Calculated properties

Crystal & Symmetry & Theory & Remark & Result \\
\hline
C13H10BrClN2PdS & P-1 & r2SCAN+rVV10 & - & electron mass (at 27° from [10−1]) 9.4 m_e; electron mass (at 11° from [1−11]) 30 m_e \\
Hf$_{2}$Se$_{3}$S$_{3}$ & No. 6 & r2SCAN + spin-orbit coupling & The undoped crystal's own electrons and holes change the coefficient by 10 μV/K or more up to 10¹⁸ per cm³ at 600 K and up to 10¹⁹ at 900 K, and the second set's often at heavier doping and lower temperature too. Those values hang on the gap, and on giving electrons and holes the same relaxation time. r2SCAN usually makes a gap too narrow. HSE06 gives these bands a gap of 1.21 eV & undoped conductivity over relaxation time (best conducting, 600 K) 0.013 ×10¹⁸ per Ω m s; undoped conductivity over relaxation time (best conducting, 900 K) 0.26 ×10¹⁸ per Ω m s; undoped conductivity over relaxation time (second, 600 K) 0.010 ×10¹⁸ per Ω m s; undoped conductivity over relaxation time (second, 900 K) 0.21 ×10¹⁸ per Ω m s; undoped conductivity over relaxation time (third, 600 K) 0.00045 ×10¹⁸ per Ω m s; undoped conductivity over relaxation time (third, 900 K) 0.0067 ×10¹⁸ per Ω m s \\
Zr$_{3}$Zn$_{2}$In & No. 123 & DFT-r2SCAN & metallic, and in good metals electrons carry most of the heat & bulk over shear modulus 2.72; longitudinal sound speed 4.63 km/s; transverse sound speed 2.30 km/s; mean sound speed 2.58 km/s; Debye temperature 285 K; minimum lattice thermal conductivity 0.71 W/(m K) \\
TiSnS$_{2}$Te$_{2}$ & No. 5 & DFT-HSE06 & - & calculated smallest direct gap 1.809 eV; hole mass (harmonic mean over directions) 1.366 m_e \\